Computed values

TaP (P-6m2) by PET-OMat-S (machine-learned potential) → volume of the unit cell 31.88 Å³, number of atoms in the cell 2, volume per atom 15.94 Å³
orthorhombic GaAgS<sub>2</sub> by SevenNet-0 (machine-learned potential) → unit cell volume (16 atoms) 355.8 Å³